Computed values

## α-Fe2O3 in R-3c
revPBE results
formation energy from the elements: -1.2 eV per atom
experiment: formation enthalpy = -824.2 kJ/mol

## Ba4InTaO8 in Cmmm
r2SCAN+SOC results
hole-band spin splitting: 0.00 meV
linear spin-splitting coefficient for holes: 0.00 eV Å
spin splitting ΔCB: 0.00 meV
spin-splitting coefficient α for conduction electrons: 0.00 eV Å

## RbGdFeO3 in P21/m
r2SCAN+U results
electron DOS effective mass: 0.56 m_0
300 K effective density of conduction-band states NC: 1e+19 cm⁻³
separation between the lowest conduction band and the next one of the same spin: 0.09 eV
mh: 4.2 m_0
valence-band density-of-states effective mass: 6.5 m_0
effective density of states in the valence band at 300 K: 4.2e+20 cm⁻³

## double perovskite Ba2DySbO6, N on the O site (N_{O})
r2SCAN with HSE06 band edges results
zero-phonon transition energy for electron capture by the q = 0 defect: 3.40 eV
reorganisation energy λ for electron capture by a centre of charge 0: 1.10 eV
average phonon energy ⟨ħω⟩ for electron trapping at a defect of charge 0: 49 meV
Huang–Rhys factor S (lower bound, electron capture, q = 0): 22.3
emission peak energy for radiative electron capture in charge state 0: 2.31 eV

## As2SO6 in P21212, Se on the As site (Se_{As})
hybrid DFT (HSE06) results
(+/0) defect level above the top of the valence band: 2.65 eV
(+/0) defect level below the bottom of the conduction band: 3.15 eV
(0/-) defect level above the top of the valence band: 2.72 eV
(0/-) defect level below the bottom of the conduction band: 3.07 eV
(-/3-) defect level above the top of the valence band: 3.76 eV
(-/3-) defect level below the bottom of the conduction band: 2.04 eV

## Ta2W6CoAl in P2/m
DFT (r2SCAN) results
formation energy from the elements: 0.0 eV per atom

## MgZr in P-3m1
DFT (r2SCAN) results
Zr 4d electron count per atom (filled states): 3.2
normalized first moment of the occupied Zr 4d projected density of states about EF: -1.50 eV

## YbPt2AuB in P4mm
DFT (r2SCAN) results
volume per atom: 16 Å³/atom

## In3GaTeSe3 in R3m
DFT (r2SCAN) results
G-modulus: 12 GPa
E-modulus: 29 GPa

## RaBe3O4 in P-62c
hybrid DFT (HSE06) results
calculated Eg: 5.2 eV

## TiNi12Ge3 in P4/mmm
DFT (r2SCAN) results
mean atoms-in-molecules (AIM) basin volume for Ti: 8.7 Å^3
mean atoms-in-molecules (AIM) basin volume for Ni: 11.0 Å^3
mean atoms-in-molecules (AIM) basin volume for Ge: 12.4 Å^3

## ThSnI6 in P-31c, absolute temperature 300 K
r2SCAN+rVV10 results
intragranular κ_lat along the a axis (grain size 100 nm): 0.32 W m-1 K-1
lattice thermal conductivity along the b axis within a single 100 nm grain: 0.32 W m-1 K-1
lattice thermal conductivity κL of an individual 100 nm crystallite along the c axis: 0.46 W m-1 K-1

## Mn2HfGeN4 in Cm
SevenNet-0 (machine-learned potential) results
remark: not the ground state
frequency of the lowest Γ-point optical mode (negative values denote imaginary frequencies): -108.3 cm-1

## CoTiN in P4/nmm, j: 0.4, double counting: fixed, bands: r2scan, kelvin: 600
r2SCAN+DMFT at 600 K with J = 0.4 eV and a fixed double counting, paramagnetic results
PM-state E_gap (DMFT): 0.0 eV
maximum persistent local moment μ_loc (one Cartesian component, paramagnetic DMFT): 0.64 μ_B
largest DMFT instantaneous on-site magnetic moment (z component): 1.44 μ_B

## Ca5FeO6 in C2/m, absolute temperature 600 K
r2SCAN+U results
50% quantile of the κL-weighted phonon frequency distribution for a 100 nm grain size: 99 cm-1
90% quantile of the κL-weighted phonon frequency distribution for a 100 nm grain size: 374 cm-1

## MnTiVSe2S2 in Cm
DFT (r2SCAN) results
VB1–VB2 splitting in the spin channel of the VBM: 0.08 eV

## CdI2-type CoI2, at the r2SCAN+U+rVV10 geometry
G₀W₀@HSE06 results
calculated minimum direct band gap: 3.59 eV

## Rb2MgHg3F12 in R-3m
DFT (r2SCAN) results
on-site magnetic moment m_Hg: 0.22 μ_B

## In2Te5 in I4/m
DFT (r2SCAN) results
remark: doubtful
average electron effective mass: 0.32 m_0

## Sr2PtRhO6 in C2/m
DFT (r2SCAN) results
E above hull: 51 meV/atom
atomisation energy per atom: 4.91 eV per atom
calculated density: 7.66 g/cc
formation energy with SOC: -1.750 eV per atom

## Ni5Al4Si in P4/mmm
DFT (PBEsol) results
frequency of the lowest Γ-point optical mode (negative values denote imaginary frequencies): 93.47 cm-1

## Y4ScAg5 in P4/mmm
DFT (PBEsol) results
density of states N(E) averaged over approximately EF ± 0.2 eV: 0.682 states/eV per atom

## V6WAl in Pm-3
DFT (r2SCAN) results
intraband plasma frequency: 2.70 eV
RMS Fermi velocity: 2.01 ×10⁵ m/s
ρ·λ: 14.5 ×10⁻¹⁶ Ω m²

## BaSrIn in F-43m
DFT (PBEsol) results
frequency of the lowest Γ-point optical mode (negative values denote imaginary frequencies): 89.11 cm-1
e-ph coupling constant: 0.329
electronic mean free path ℓ at 300 K: 4.153 nm

## Sr2Al in C2/m, (100) surface, Sr termination above Sr and Al
DFT (r2SCAN) results
Δz of surface Sr (positive away from the slab center): -0.07 Å

## 4H-SnS2 in P63mc, interstitial S (S_{i})
hybrid DFT (HSE06) results
remark: further charges may be stable
(4+/3+) defect level above the top of the valence band: 0.65 eV
(4+/3+) defect level below the bottom of the conduction band: 1.50 eV
(3+/2+) defect level above the top of the valence band: 0.70 eV
(3+/2+) defect level below the bottom of the conduction band: 1.45 eV
(2+/0) defect level above the top of the valence band: 1.13 eV
(2+/0) defect level below the bottom of the conduction band: 1.02 eV

## Ba3Pd4Sn4 in Immm
DFT (r2SCAN) results
ρλ product along the least favorable axis: 41.0 ×10⁻¹⁶ Ω m²

## CoMn2V3(PO4)6 in P1
r2SCAN+U results
stiffness matrix element C44: 58.8 GPa
stiffness matrix element C55: 53.7 GPa
stiffness matrix element C66: 56.6 GPa
stiffness matrix element C14: 7.9 GPa
stiffness matrix element C15: 2.6 GPa
stiffness matrix element C16: 2.1 GPa

## C7H5CuN6S in P21/c
r2SCAN+rVV10 results
mean Bader effective charge QB of Cu: 0.78 e
mean Bader effective charge QB of C: 0.36 e
mean Bader effective charge QB of N: -0.76 e
mean Bader effective charge QB of H: 0.22 e
mean Bader effective charge QB of S: 0.14 e

## Mg2NiCr3S8 in R-3m
r2SCAN+SOC results
spin magnetization μ₀M: 0.36 T

## Li2SnO3 in Cmmm, -1.2% uniaxial strain along [100]
HSE06+BSE results
lowest direct exciton binding energy: 0.517 eV
energy of the first bright exciton: 4.075 eV
BSE refractive index at 589 nm: 1.889

## Be2Si2As3P in C2, (11-1) surface, BeSiAsP termination above BeAs, from the bulk band edges
hybrid DFT (HSE06) results
surface EA: 4.0 eV